sodium copper titanium sulfide (Na3CuTi2S6) (C2/m) was studied in DFT (r2SCAN), where its m_h* (∥ a) equals 0.71 m₀, its m*_h,b equals 0.77 m₀ and its m_h* (⊥ ab plane) equals 6.5 m₀.

Within r²SCAN+rVV10, Sb1 Se2 (Cm) is found to have a valence-band hole effective mass at an angle of 7° to c of 0.26 m₀, a m*_h,b of 0.46 m₀ and a hole effective mass at 7° from the normal to the bc plane of 1.5 m₀.

lithium ruthenium iridium oxide (Li4RuIrO6) (C2) was studied in DFT (r2SCAN), where its m_h* (∥ a) equals 2.3 m₀ and its m*_h,b equals 2.8 m₀.

cesium erbium fluoride (Cs3ErF6) (C2/m) was studied in DFT (r2SCAN), where its hole mass 17° off [101] equals 4.2 m₀, its hole mass 16° off [10−1] equals 12 m₀ and its m*_h,b equals 14 m₀.

thallium tantalum vanadium oxide (TlTaV2O8) (Pnma) was studied in DFT (r2SCAN), where its m_h* (∥ a) equals 5.7 m₀, its m*_h,∥c equals 8.3 m₀ and its m*_h,b equals 10 m₀.

Within r²SCAN+rVV10, C12H10N2O3 (P-1) is found to have a m_h* (∥ a) of 1.5 m₀, a m_h* (3° from b*) of 9.1 m₀ and a hole effective mass at 5° from the normal to the ab plane of 13 m₀.

Within DFT (r2SCAN), Ba2LaF7 (P21/c) is found to have a hole effective mass at 7° from the normal to the ab plane of 3.6 m₀, a m*_h,b of 4.8 m₀ and a hole effective mass m_h* at 7° from [100] of 8.7 m₀.

Within DFT (r2SCAN), Mg3(BO3)(OH)2F (Pm) is found to have a valence-band hole effective mass at an angle of 15° to c of 26 m₀.

Within DFT (r2SCAN), Ag1 Cu1 Hg1 Se4 Si1 (I-4) is found to have a m_h (∥ ab) of 0.87 m₀ and a m*_h,∥c of 0.72 m₀.

BiCuMgS3 (P21/m) was studied in DFT (r2SCAN), where its m*_h,b equals 0.49 m₀, its hole mass 16° off [10−1] equals 7.1 m₀ and its hole mass 12° off [101] equals 44 m₀.

Sn6SiO8 (P63mc) was studied in DFT (r2SCAN), where its m_h (∥ ab) equals 4.0 m₀ and its m*_h,∥c equals 3.7 m₀.

Within DFT (r2SCAN), barium lutetium oxide (BaLu2O4) (Pnma) is found to have a m*_h,b of 2.4 m₀, a m*_h,∥c of 2.9 m₀ and a m_h* (∥ a) of 3.2 m₀.

Ca1 Mo1 O6 Se1 (P-1) was studied in DFT (r2SCAN), where its valence-band hole effective mass at an angle of 2° to c equals 3.9 m₀, its hole mass 6° off [1−10] equals 10 m₀ and its hole mass 15° off [110] equals 24 m₀.

Cs1 Pu1 S4 Si1 (P-1) was studied in r²SCAN+rVV10, where its m_h* (5° from b*) equals 15 m₀ and its hole effective mass m_h* at 5° from [100] equals 35 m₀.

Within r²SCAN+rVV10, potassium thallium iodide (K4TlI5) (I4/m) is found to have a m_h (∥ ab) of 14 m₀ and a m*_h,∥c of 0.32 m₀.

N4 P2 Th1 (C2) was studied in DFT (r2SCAN), where its hole mass 8° off [10−1] equals 0.75 m₀, its hole mass 4° off [101] equals 1.9 m₀ and its m*_h,b equals 3.7 m₀.

sodium silver lanthanum chloride (NaAg2LaCl6) (R-3) was studied in r²SCAN+rVV10, where its m_h (∥ ab) equals 8.4 m₀.

KLiCdS2 (C2/m) was studied in r²SCAN+rVV10, where its hole effective mass m_h* at 5° from [100] equals 0.69 m₀, its m*_h,b equals 1.7 m₀ and its hole effective mass at 5° from the normal to the ab plane equals 5.3 m₀.

barium thorium zirconium arsenide (Ba3Th2ZrAs6) (C2/m) was studied in r²SCAN+rVV10, where its m_h* (∥ a) equals 0.35 m₀, its m*_h,b equals 0.36 m₀ and its m_h* (⊥ ab plane) equals 0.70 m₀.

K2 S1 Sb2 Se3 (P1) was studied in r²SCAN+rVV10, where its hole effective mass m_h* at 19° from [100] equals 0.65 m₀, its hole mass m_h at 17° off the b-axis equals 1.0 m₀ and its hole effective mass at 13° from the normal to the ab plane equals 2.1 m₀.

Within r²SCAN+U, SrMnO3 (C2/m) is found to have a m*_h,b of 2.2 m₀, a hole mass 16° off [10−1] of 3.2 m₀ and a hole mass 21° off [101] of 10 m₀.

Within r²SCAN+U+rVV10, Co(H2PO4)2·2H2O (P2_1/c) is found to have a hole mass 14° off [10−1] of 14 m₀, a m*_h,b of 18 m₀ and a hole mass 18° off [101] of 38 m₀.

Br3 Cl1 Sc2 (C2/m) was studied in r²SCAN+rVV10, where its m_h* (∥ a) equals 2.8 m₀ and its m*_h,b equals 2.9 m₀.

Within r²SCAN+U, Ba2 Ca1 Co8 O14 Y1 (P1) is found to have a hole mass 5° off [1−10] of 9.1 m₀.